{"formula": "Er3Ni13B2 (erbium nickel boride)", "sg": "P6/mmm", "xc": "DFT (r2SCAN)", "largest spin moment within a sphere without 4f moments [μB]": 0.50}
{"formula": "GaCu2DySr2O7", "sg": "Ima2", "xc": "r2SCAN+U", "largest spin moment within a sphere without 4f moments [μB]": 0.59, "mean spin splitting in the top 1 eV of filled states [eV]": 0.005, "mean spin splitting in the bottom 1 eV of empty states [eV]": 0.002, "best other order less best altermagnet [meV per magnetic atom]": 0.0}